DFT results

Formula	Space group	Method	Result
Sc2Ni9In	R-3m	r2SCAN	average Bader volume per Sc atom 10.4 Å^3; average Bader volume per Ni atom 13.0 Å^3; average Bader volume per In atom 17.0 Å^3
RbSrMgBr5 (rubidium strontium magnesium bromide)	C2/c	r²SCAN+rVV10	average Bader volume per Rb atom 30.5 Å^3; average Bader volume per Sr atom 19.5 Å^3; average Bader volume per Mg atom 6.5 Å^3; average Bader volume per Br atom 46.7 Å^3
Pd12CuSn3	P4/mmm	r2SCAN	average Bader volume per Pd atom 16.0 Å^3; average Bader volume per Cu atom 11.6 Å^3; average Bader volume per Sn atom 15.4 Å^3
Sc2PdGa intermetallic	Fm-3m	r2SCAN	average Bader volume per Sc atom 11.4 Å^3; average Bader volume per Pd atom 26.4 Å^3; average Bader volume per Ga atom 24.4 Å^3
O24 P6 Ti1 W3	P1	r²SCAN+U	average Bader volume per Ti atom 6.6 Å^3; average Bader volume per W atom 10.1 Å^3; average Bader volume per P atom 2.7 Å^3; average Bader volume per O atom 16.1 Å^3
cubic pyrochlore yttrium pyrogermanate	-	r2SCAN	average Bader volume per Y atom 11.9 Å^3; average Bader volume per Ge atom 6.2 Å^3; average Bader volume per O atom 12.2 Å^3
Ni3AlB	P63/mmc	r2SCAN	average Bader volume per Ni atom 12.8 Å^3; average Bader volume per Al atom 6.5 Å^3; average Bader volume per B atom 6.5 Å^3
Li4AlRhO6 (lithium aluminum rhodium oxide)	C2	r2SCAN	average Bader volume per Li atom 2.9 Å^3; average Bader volume per Al atom 3.1 Å^3; average Bader volume per Rh atom 10.0 Å^3; average Bader volume per O atom 12.9 Å^3